magnesium scandium sulfide (MgSc₂S₄) in Fd3̄m, temperature: 300; Boltzmann equation in PET-MAD, on a structure that the potential relaxed and DFT didn't; relative coherence contribution to the lattice thermal conductivity at 300 K (BTE, machine-learned potential) 3.28 %; four-phonon scattering fraction for heat-carrying phonons at 300 K (BTE, MLIP) 4.5 %; Λ at κ_cum/κ_L = 0.5 (MLP-based phonon BTE, 300 K) 89.1 nm; phonon thermal conductivity along a at 300 K from the BTE with MLIP force constants 11.39 W/(m K); phononic thermal conductivity κ_ph parallel to the crystallographic b axis at 300 K from the BTE with a machine learning potential (MLP) 11.39 W/(m K); MLIP-based BTE lattice thermal conductivity along c at 300 K 11.39 W/(m K)
Sr₃Co(CN)₃ in P6₃/m; DFT-r2SCAN; lattice contribution to the thermal conductivity along a at 300 K (Boltzmann transport, r2SCAN functional) 1.73 W/(m K); κ_ph(300 K) parallel to b from the Peierls–Boltzmann equation at the r²SCAN level 1.73 W/(m K); κ_L along c at 300 K (r2SCAN-BTE) 3.30 W/(m K); MFP below which phonons contribute 50% of κ_lat at 300 K (r²SCAN, BTE) 24.3 nm; direction-averaged phonon thermal conductivity of the isotopically pure crystal at 300 K from the Boltzmann transport equation with r2SCAN 2.26 W/(m K); relative weight of four-phonon processes in the scattering of heat-conducting phonons at 300 K (r2SCAN Boltzmann transport) 30.7 %
HfZr₂Pd₄Sb₄ in I4̄2m; DFT-r2SCAN; stiffness matrix element C11 161 GPa; stiffness matrix element C12 88.9 GPa; stiffness matrix element C13 87.6 GPa; stiffness matrix element C33 161 GPa; stiffness matrix element C44 51.2 GPa; stiffness matrix element C66 58.6 GPa
magnesium heptaboride (MgB₇) in Imma, evaluated at temperature T = 600 K; DFT-r2SCAN; median phonon MFP for thermal transport 5.4 nm; median heat-carrier speed 4.0 km s⁻¹; τ_median of heat-conducting phonons 1.3 ps
ScZrAl₂ in Pmma; DFT-r2SCAN; reflectance at a wavelength of 450 nm 50 %; reflectance at a wavelength of 550 nm 53 %; reflectance at a wavelength of 633 nm 55 %; reflectance at a wavelength of 650 nm 55 %
Zr₆IrP₂ in P6̄2m; DFT-r2SCAN; ρλ along the worst axis 21.0 ×10⁻¹⁶ Ω m²
Sc₆As₂Se₃S in C2/m; DFT-r2SCAN; N(E_F) 0.42 per eV per atom
ZrNi₂P₂ in P3̄m1; DFT-PBEsol; electrical resistivity at 300 K 18.2 uOhm cm
La2IrZn2 in C2/m; DFT-r2SCAN; plasma frequency ω_p 3.16 eV; √⟨v_F²⟩ 3.76 ×10⁵ m/s; ρλ 19.8 ×10⁻¹⁶ Ω m²; minimum unscreened plasma frequency 2.73 eV; maximum plasma energy ħω_p 3.74 eV; resistivity–mean free path product along the best axis 14.2 ×10⁻¹⁶ Ω m²
Li2ZrP2 in P-3m1; DFT-r2SCAN; Zr 4d orbital occupancy per atom 2.8; P 3p orbital occupancy per atom 4.3; occupied P 3p band center relative to the Fermi level -2.71 eV
SrSnB12 in Fm-3m; DFT-r2SCAN; DOS effective mass m_d* of the conduction band 0.66 m_e; CB effective density of states at 300 K 1.3e+19 cm^-3; energy separation to the next conduction band 1.17 eV; effective hole mass 0.33 m_e; m_dh* 1.2 m_e; effective DOS N_v (T = 300 K) 3.2e+19 cm^-3
Ba₃Lu₂MoO₉ in P3̄m1; DFT-r2SCAN; m* of holes parallel to the (001) plane 1.3 m_e; hole eff. mass (c direction) 2.1 m_e
strontium carbonate (SrCO₃) in P2₁/m; DFT-r2SCAN; highest lattice vibrational frequency 1556 1/cm; ω_LO,max at Γ 1556 1/cm; DOS-weighted average phonon frequency ω_av 520 1/cm; Debye temp. (from avg. phonon frequency) 998 K; largest frequency gap in the phonon band structure 374 1/cm; zero-point energy correction 96.7 meV atom⁻¹
Ca₆NiIn in P2₁/m; DFT-r2SCAN; theoretical E_g 0.00 eV
Ta2SiSeTe in P3m1, -2% uniaxial strain along [1-100]; r²SCAN+D3(BJ); V/N 21.3 Å³/atom
V₄GaGeC₂ in P6̄m2; RPA@r²SCAN; E_form -0.54 eV per atom